Computed values

HSE06 hybrid DFT run on C5H5BrCuN3O2 (space group P21/c) finished: computed band gap Eg = 1.73 eV